First-principles data

## Hf2TiNi3PdAs4 (space group Pm)
r2SCAN meta-GGA results
unit cell volume: 173.8 Å³
number of atoms in the cell: 11